r²SCAN+U gives BaMnAlF7 (C2/c) an Al–F nearest-neighbor distance of 1.79 Å, a Mn–F nearest-neighbor distance of 2.07 Å and a Ba–F nearest-neighbor distance of 2.68 Å.
r2SCAN predicts that the Pt-Cu-In compound PtCuIn4 (P4/mmm, #123) has a Cu–In nearest-neighbor distance of 2.74 Å and a Pt–In nearest-neighbor distance of 2.77 Å.
r²SCAN+U gives CuMg(SeO4)2 (P21/c) a Se–O nearest-neighbor distance of 1.62 Å, a Cu–O nearest-neighbor distance of 1.91 Å and a Mg–O nearest-neighbor distance of 2.02 Å.
r²SCAN+U predicts that CrTa3(PO4)6 (R3, #146) has a P–O nearest-neighbor distance of 1.49 Å, a Ta–O nearest-neighbor distance of 1.94 Å and a Cr–O nearest-neighbor distance of 1.97 Å.
r²SCAN+rVV10 predicts that CsRbAuBr (R3m) has a Rb–Br nearest-neighbor distance of 3.42 Å, a Rb–Au nearest-neighbor distance of 3.46 Å and a Cs–Au nearest-neighbor distance of 3.56 Å.
r2SCAN predicts that the Ca-Ni-Ir compound CaNi4Ir (Cmmm, #65) has a shortest Ni–Ni bond length of 2.43 Å, a Ni–Ir nearest-neighbor distance of 2.48 Å and a Ca–Ni nearest-neighbor distance of 2.87 Å.
r²SCAN+rVV10 gives cesium rubidium potassium hydride (CsRbK2H4) (I4/mmm, #139) a Rb–H nearest-neighbor distance of 2.85 Å, a Cs–H nearest-neighbor distance of 2.96 Å and a K–H nearest-neighbor distance of 2.96 Å.
r²SCAN+rVV10 gives indium zirconium bromide (In2ZrBr6) (P2_1/c, #14) a Zr–Br nearest-neighbor distance of 2.63 Å and an In–Br nearest-neighbor distance of 3.25 Å.
r²SCAN+rVV10 predicts that potassium bismuth chloride (KBiCl4) (C2/c, #15) has a Bi–Cl nearest-neighbor distance of 2.61 Å and a K–Cl nearest-neighbor distance of 3.09 Å.
r2SCAN gives the Li-Pd-Au-Cd compound Li2PdAuCd4 (P4/mmm, #123) a Li–Cd nearest-neighbor distance of 2.81 Å, a Pd–Cd nearest-neighbor distance of 2.81 Å and an Au–Cd nearest-neighbor distance of 2.87 Å.
r²SCAN+rVV10 gives thallium scandium gallium bromide (TlScGa2Br6) (R3, #146) a Sc–Br nearest-neighbor distance of 2.63 Å, a Ga–Br nearest-neighbor distance of 3.00 Å and a Tl–Br nearest-neighbor distance of 3.21 Å.
r²SCAN+rVV10 gives C11H14N2O3 (P1) a H–N nearest-neighbor distance of 1.02 Å, a C–H nearest-neighbor distance of 1.08 Å, a C–O nearest-neighbor distance of 1.23 Å, a C–N nearest-neighbor distance of 1.29 Å and a shortest C–C bond length of 1.38 Å.
r2SCAN gives radium actinium iridium oxide (Ra2AcIrO6) (C2/m, #12) an Ir–O nearest-neighbor distance of 1.97 Å, an Ac–O nearest-neighbor distance of 2.42 Å and a Ra–O nearest-neighbor distance of 3.01 Å.
r²SCAN+rVV10 predicts that Ag2SnGeTe4 (Fmm2) has a Ge–Te nearest-neighbor distance of 2.59 Å, an Ag–Te nearest-neighbor distance of 2.80 Å and a Sn–Te nearest-neighbor distance of 2.97 Å.
r2SCAN gives the W-Ni-Rh compound WNi2Rh (I-4m2, #119) a Ni–Rh nearest-neighbor distance of 2.59 Å and a W–Ni nearest-neighbor distance of 2.59 Å.
r2SCAN predicts that Sc14HfZr (Amm2) has a Sc–Hf nearest-neighbor distance of 3.18 Å, a Sc–Zr nearest-neighbor distance of 3.18 Å and a shortest Sc–Sc bond length of 3.19 Å.
r²SCAN+rVV10 predicts that La3PtNTe (P2_1/m, #11) has a La–N nearest-neighbor distance of 2.23 Å, a La–Pt nearest-neighbor distance of 2.87 Å and a La–Te nearest-neighbor distance of 3.36 Å.
r²SCAN+rVV10 gives C20H16Cl4 (P-1, #2) a C–H nearest-neighbor distance of 1.08 Å, a shortest C–C bond length of 1.39 Å and a C–Cl nearest-neighbor distance of 1.71 Å.
r²SCAN+rVV10 predicts that HAsO2 (Pna2_1, #33) has a H–O nearest-neighbor distance of 0.99 Å and an As–O nearest-neighbor distance of 1.79 Å.
r2SCAN gives barium silver bismuth oxide (Ba2AgBiO6) (C2/m, #12) an Ag–O nearest-neighbor distance of 2.02 Å, a Bi–O nearest-neighbor distance of 2.03 Å and a Ba–O nearest-neighbor distance of 2.70 Å.
r2SCAN gives barium gold nitride (Ba4Au2N) (P2_1/m, #11) a Ba–N nearest-neighbor distance of 2.47 Å and a Ba–Au nearest-neighbor distance of 3.29 Å.
r2SCAN gives barium iron nitride (Ba3FeN3) (P6_3/m, #176) a Fe–N nearest-neighbor distance of 1.72 Å and a Ba–N nearest-neighbor distance of 2.83 Å.
r2SCAN gives Er3InN (Pm-3m) an Er–N nearest-neighbor distance of 2.37 Å and an Er–In nearest-neighbor distance of 3.35 Å.
r2SCAN predicts that titanium sulfide (Ti2S3) (P2_1/m, #11) has a Ti–S nearest-neighbor distance of 2.39 Å.